Li₂RaSiSe₄ (space group I-42m) / HISS / electron band mass: 0.39 m₀